Computed values

## AgNa2As (space group Cmcm)
r2SCAN meta-GGA results
unit cell volume (Z = 4): 363.0 Å³

## L12 FePd3 (space group Pm-3m)
BLYP results
unit cell volume: 62.27 Å³
number of formula units Z: 1

## scandium phosphide (space group F-43m)
r2SCAN meta-GGA results
unit cell volume: 207.8 Å³
number of formula units Z: 4

## Si4Ge3C (space group P-43m)
DFT (PBEsol) results
unit cell volume (Z = 1): 143.4 Å³

## CrTlTe2 (space group Fd-3m)
r2SCAN+rVV10 results
unit cell volume: 1775 Å³
number of formula units Z: 16
volume per atom: 27.73 Å³

## Al3Co2W (space group P4/mmm)
SCAN results
unit cell volume (6 atoms): 74.38 Å³
volume per atom: 12.40 Å³

## Ga5AlRu2Mn4 (space group I4mm)
PET-OMat-S (machine-learned potential) results
remark: not the ground state; doubtful: it relaxed to a cell whose proportions differ from the given one's by over 8%
unit cell volume: 329.2 Å³
number of formula units Z: 2

## Mg3TeSe2 (space group Cc)
r2SCAN meta-GGA results
unit cell volume (Z = 4): 686.2 Å³